With r²SCAN, we obtain for orthorhombic TaWB<sub>2</sub> (Pmc2<sub>1</sub>) a volume of 10.8 Å³/atom.
Calculations on monoclinic Y<sub>4</sub>Mo<sub>2</sub>Al<sub>3</sub>C<sub>3</sub> (C2/c) with r²SCAN yield a plasma frequency of 2.71 eV, a rms Fermi velocity of 3.33 ×10⁵ m/s, a resistivity times mean free path of 23.7 ×10⁻¹⁶ Ω m², a lowest plasma frequency of 1.61 eV, a highest plasma frequency of 3.24 eV and a resistivity times mean free path along best axis of 17.3 ×10⁻¹⁶ Ω m².
With r²SCAN, we obtain for trigonal TaNb<sub>3</sub>V<sub>8</sub> (P3m1) a reflectance (450 nm) of 61 %, a reflectance (550 nm) of 65 %, a reflectance (633 nm) of 63 % and a reflectance (650 nm) of 63 %.
With r²SCAN, we obtain for tetragonal Ta<sub>2</sub>VCo<sub>9</sub> (P4/mmm) a field gradient Vzz (Ta) of -0.34 ×10²¹ V/m², a field gradient's asymmetry (Ta) of 0.00, a quadrupole coupling size (Ta) of 26.0 MHz, a highest NQR line (Ta) of 5.56 MHz, a field gradient Vzz (V) of 0.38 ×10²¹ V/m² and a field gradient's asymmetry (V) of 0.00.
Calculations on trigonal MgBe<sub>2</sub>N<sub>2</sub>(10-11)/tetragonal CuBSe<sub>2</sub>(110), fit 2 with r2SCAN+rVV10 yield a work of separation of 0.320 J/m², a shortest distance across of 2.67 Å and an interface dipole of 0.0298 eV.
With r2SCAN+rVV10, we obtain for SiGeSb2Se6 (R-3) (R-3 order with 0% unlike pairs) (remark: doubtful: it includes the strain energy of another functional's geometry) an energy relative to the R3 order of 1.975 meV/atom.
Calculations on Ca5Al2P6 (Pbam) (at 300 K) with r²SCAN yield a frequency below which heat is carried (50%) of 71 cm-1 and a frequency below which heat is carried (90%) of 183 cm-1.
Calculations on the P<sub>O</sub> defect in rhombohedral Cs<sub>3</sub>MoO<sub>3</sub>F<sub>3</sub> (R3) (substitution level 1/9) with HSE06 yield a theoretical widest gap near the Fermi level of 1.610 eV, a theoretical gap between filled and empty levels of 1.610 eV, a net spin moment of the cell of 1 μB and a largest spin moment on one atom of 0.507 μB.
Calculations on hexagonal Y<sub>2</sub>SnN (P6<sub>3</sub>/mmc) with r²SCAN yield a quadrupole coupling size (N) of 0.097 MHz and a highest NQR line (N) of 0.073 MHz.
Calculations on orthorhombic Al<sub>4</sub>As<sub>2</sub>O<sub>9</sub> (Pbam) (temp. 600 K) with r²SCAN yield a lattice thermal conductivity (a) of 6.3 W/(m K), a lattice thermal conductivity (b) of 7.3 W/(m K) and a lattice thermal conductivity (c) of 9.7 W/(m K).
With r2SCAN+rVV10, we obtain for orthorhombic LaErTe<sub>3</sub> (Cmcm) (remark: 4f levels left out) an energy above hull of 2 meV/atom, a density of 6.92 g/cm³ and a formation energy with spin-orbit coupling of -1.753 eV/atom.
With GGA-PBEsol, we obtain for alpha-CsReO<sub>4</sub> (I4<sub>1</sub>/amd) (under 2 GPa pressure) a volume of 19.4 Å³/atom.
With r²SCAN, we obtain for rhombohedral NbMoCN (R3m) (fixed NbZrCN cell) (remark: without LO-TO splitting) a highest zone-center phonon frequency of 614 cm-1.
Calculations on rhombohedral ZnAl<sub>4</sub>ON<sub>4</sub> (R3m) with r²SCAN yield a volume of 10.6 Å³/atom.
Calculations on orthorhombic SrPd<sub>3</sub>O<sub>6</sub> (Cmmm) (temperature: 300, mass of: Sr, mass: 300.0) with Boltzmann equation in r2SCAN, with Sr's mass set to 300 yield a mean width of the phonons, as a share of their frequency, at 300 K by the Boltzmann equation in r2SCAN, with one element's mass changed of 0.53 %, a share of the lattice thermal conductivity that is tunnelling between modes at 300 K by the Boltzmann equation in r2SCAN, with one element's mass changed of 0.48 %, a share of the heat-carrying phonons' scattering that is by four-phonon collisions at 300 K by the Boltzmann equation in r2SCAN, with one element's mass changed of 8.3 % and a free path beyond which half of the heat is carried at 300 K by the Boltzmann equation in r2SCAN, with one element's mass changed of 120.4 nm.
Calculations on triclinic Li<sub>2</sub>PbRuCl<sub>8</sub> (P-1) with r2SCAN+rVV10 yield a nearest neighbours (Ru–Cl) of 2.30 Å, a nearest neighbours (Li–Cl) of 2.34 Å and a nearest neighbours (Pb–Cl) of 2.84 Å.
Calculations on orthorhombic K<sub>2</sub>YbMoO<sub>4</sub>(PO<sub>4</sub>) (Ibca) with r2SCAN shifted to the HSE06 gap yield a refractive index at long wavelengths of 1.64, an electronic permittivity of 2.69, a refractive index at 589 nm of 1.65, a birefringence at long wavelengths of 0.034, a birefringence at 589 nm of 0.036 and a Abbe number of 67.
With MS0, we obtain for a neutral B interstitial in Zr3N (R-3c) (32-atom cell) a density of states within about 0.4 eV of the Fermi level of 0.709 states/eV per atom.
With r2SCAN+rVV10, we obtain for a random alloy of HfSe1.125S1.875 (P21/m) a mixing energy of 10.1 meV/atom, an interaction parameter of 0.058 eV per shared site, a density of 6.25 g/cm³ and a volume above Vegard's law of 0.7 %.
With r2SCAN+rVV10, we obtain for monoclinic InAlTe<sub>2</sub> (Cm) a lowest optical phonon at the zone centre (negative if imaginary) of 14.07 cm⁻¹.
Calculations on orthorhombic CaCo<sub>2</sub>B<sub>2</sub> (Fddd) with r²SCAN yield a states at the Fermi level per eV per atom of its element (Ca 3d) of 0.11, a states at the Fermi level per eV per atom of its element (Co 3d) of 0.28 and a states at the Fermi level per eV per atom of its element (B 2p) of 0.12.
Calculations on hexagonal La<sub>2</sub>NiCuGe<sub>2</sub> (P-6m2) with TM (remark: doubtful: the average over energy may be far from the value at the Fermi level itself, and can even change the other way) yield a density of states within about 0.2 eV of the Fermi level of 0.639 states/eV per atom.
Calculations on MnO₆Sr₂W (P2₁/c, monoclinic) with r2SCAN+U yield a sizes of spin moments (with spin-orbit coupling, Mn) of 4.20 μB.
Calculations on orthorhombic Sb<sub>4</sub>S<sub>2</sub>SeTe<sub>3</sub> (Imm2) with HSE06 yield a density of states within about 0.2 eV of the Fermi level of 0.291 states/eV per atom.